With optB88-vdW, we obtain for Bi substituting for Si (next to 1 Mo, 2 Nb, 9 Si and 2 Ti) in TiNb2MoSi8 (C222) (12.5% Bi) a density of states within about 0.4 eV of the Fermi level of 0.373 states/eV per atom.
Calculations on ZrNb3C4 (Pm-3m, #221) with GGA-PBEsol (remark: doubtful) yield a density of states within about 0.4 eV of the Fermi level of 0.340 states/eV per atom and an energy of mixing from ZrC and NbC in the Fm-3m structure of 16.39 meV/atom.